Calculated properties

Crystal	Symmetry	Theory	Result
V2Ni3Pt	Pmm2	r²SCAN	cell volume V (Z = 1) 72.18 Å³; volume per atom 12.03 Å³
barium antimonate	P-31m, no. 162	r2SCAN+rVV10	unit cell volume (9 atoms) 140.7 Å³
Ca15 Co1 Cu16 O32	C2/m, no. 12	r2SCAN+U	unit cell volume (Z = 2) 1481 Å³
cubic perovskite BaMoO$_{3}$	-	PET-OMat-S (machine-learned potential)	cell volume 70.76 Å³; number of atoms in the cell 5
Cd2 Ga6 Hf3 Zn1	C2/m, no. 12	HSE	unit cell volume (24 atoms) 422.7 Å³
Mn1 Pt4	Cmmm, no. 65	r²SCAN	cell volume V (Z = 4) 300.8 Å³
Al1 B4 N3 P2	Cm, no. 8	r2SCAN+D3(BJ)	unit-cell volume 251.9 Å³; number of atoms in the cell 20
WAl3	I4/mmm	GGA-PBE	volume of the unit cell (Z = 2) 122.1 Å³
Al3 Ga2 In1 P6	P31m, no. 157	GFN1-xTB (tight binding)	volume of the conventional unit cell (Z = 1) 268.9 Å³; volume per atom 22.41 Å³
Si3 Sn1	R3m, no. 160	PET-MAD-S 1.6 (machine-learned potential)	cell volume (hexagonal axes) 282.6 Å³; number of formula units Z 3
B1 C3 Mo6	Amm2, no. 38	GGA-PBEsol	unit cell volume (Z = 2) 217.9 Å³
Pt1 Se2 Te2 W1	P-3m1, no. 164	r2SCAN+rVV10	cell volume 144.1 Å³; number of atoms in the cell 6
ordered Cd$_{0.75}$Zn$_{0.25}$S	P-43m, no. 215	PBEsol+D3(BJ)	unit cell volume 180.2 Å³; number of atoms in the cell 8; volume per atom 22.52 Å³
In1 Si2 Zr1	P4/mmm, no. 123	r²SCAN	volume of the conventional unit cell 73.15 Å³; number of formula units Z 1
Bi1 K1 Na1 Nb1 O6	F-43m, no. 216	GGA-PBEsol	conventional cell volume (40 atoms) 529.9 Å³
Si2 Ti2 W1	P4/mbm, no. 127	r²SCAN	unit-cell volume (10 atoms) 146.6 Å³
I6 K2 Zr1	R-3, no. 148	HSE06+D3	unit-cell volume (hexagonal axes, Z = 3) 1051 Å³
I1 Sc1 Se1	P3m1, no. 156	r2SCAN+rVV10	unit-cell volume (Z = 1) 88.77 Å³
Ge1 Te5 Zr4	C2/m, no. 12	r2SCAN+rVV10	unit cell volume (20 atoms) 547.6 Å³; volume per atom 27.38 Å³
CmAl$_{4}$	Imma, no. 74	r²SCAN	conventional cell volume (20 atoms) 380.6 Å³; volume per atom 19.03 Å³
Cu1 O4 Ru1	Cmcm, no. 63	r2SCAN+rVV10	cell volume (Z = 4) 264.7 Å³
MoReS2Se2	P-6m2	PBE+D3(BJ)	unit-cell volume (6 atoms) 111.9 Å³; volume per atom 18.66 Å³
B1 Ni9 Sr2	P6/mmm, no. 191	r²SCAN	cell volume (24 atoms) 325.4 Å³
Br1 F2 Li1	P6$_{3}$/mmc, no. 194	r2SCAN+D3(BJ)	unit cell volume (8 atoms) 119.6 Å³